Computed values

With r²SCAN+rVV10, we obtain for an ordered CdTe₀.₂₅S₀.₇₅(11-20) slab (R3m) a surface energy of 0.44 J/m^2. Calculations on the (20-3) surface of Hf3C2O (C2/m) with r²SCAN yield a surface energy of 1.99 J/m^2. Calculations on a stannite-type Cu₂CdGeTe₄(001) slab with r²SCAN+rVV10 (remark: may be polar) yield a surface energy of 0.90 J/m^2. With r²SCAN, we obtain for a magnesium perchlorate(001) slab (P2₁/c) (a half-occupied layer of O termination above a half-occupied layer of O, a half-occupied layer of Cl, a half-occupied layer of O, a half-occupied layer of O and Mg) a surface energy of 0.17 J/m^2. With GGA-PBEsol, we obtain for a La₄CoTe₂(100) slab (I4/mmm) (film thickness 9.7 Å) a surface energy of 0.62 J/m^2. Calculations on a TiTa₃CoOs₃Sb₄(11-20) slab (R3m) (treated as non-magnetic) with r²SCAN yield a surface energy of 2.33 J/m^2. Calculations on the (01-15) surface of Hf2B2N (R-3m) with GGA-PBEsol yield a surface energy of 2.23 J/m^2. Calculations on a SrNi₂Ge(10-17) slab (R-3m) (treated as non-magnetic) with r²SCAN yield a surface energy of 1.16 J/m^2. Calculations on a Li₄Ca₂MgSi₂N₆(20-1) slab (C2/m) with r²SCAN yield a surface energy of 0.84 J/m^2. With r²SCAN+rVV10, we obtain for an Ag₃Al₅S₉(010) slab (Cc) a surface energy of 0.77 J/m^2. With WC, we obtain for a HfTi₂SiO₈(010) slab (Imm2) (film thickness 9.7 Å) (remark: doubtful: it includes the strain energy of another functional's geometry) a surface energy of 1.09 J/m^2. With r²SCAN, we obtain for a CsBaVO₄(210) slab (Pnma) a surface energy of 0.42 J/m^2. With r²SCAN, we obtain for a NaHoP₄O₁₂(011) slab (P2₁/c) a surface energy of 0.68 J/m^2. With r²SCAN, we obtain for the (110) surface of CuMg2GaSe4 (I-42m) a surface energy of 0.47 J/m^2. Calculations on a PdCu₃(116) slab (I4/mmm) with r²SCAN yield a surface energy of 1.69 J/m^2. Calculations on a HfGeN₂O(010) slab (Cc) (film thickness 9.3 Å) with GGA-PBEsol (remark: doubtful: the cells may differ in a second way, such as a distortion that only some of them made, so their differences needn't come from the stated change) yield a surface energy of 1.44 J/m^2. With r²SCAN, we obtain for the (01-12) surface of LaZn8Ti7F48 (R-3) a surface energy of 0.30 J/m^2. With r²SCAN, we obtain for a Ni₄Pt(121) slab (I4/m) (Ni₄Pt termination above Ni₄Pt) a surface energy of 1.94 J/m^2. Calculations on a CoAl₂Si₂(001) slab (C2/m) (treated as non-magnetic) with r²SCAN yield a surface energy of 0.76 J/m^2. Calculations on the (001) surface of TiNb5Ir2 (P-4m2) (ending in half a plane of Ti over Nb2Ir) with r²SCAN yield a surface energy of 2.71 J/m^2. Calculations on the (113) surface of Cu2CdGeTe2S2 (Fmm2) with r²SCAN+rVV10 yield a surface energy of 0.51 J/m^2. Calculations on a Ta₂₀Os₇Au₃(111) slab (Amm2) with r²SCAN yield a surface energy of 2.87 J/m^2. With r²SCAN, we obtain for an iron trialuminide(111) slab (P4₂/mnm) (treated as non-magnetic) (remark: may be polar) a surface energy of 1.85 J/m^2. Calculations on the (100) surface of Rh3Cu (I4/mmm) (5.6 Å film) with HSE03 (remark: doubtful: it includes the strain energy of another functional's geometry) yield a surface energy of 2.18 J/m^2.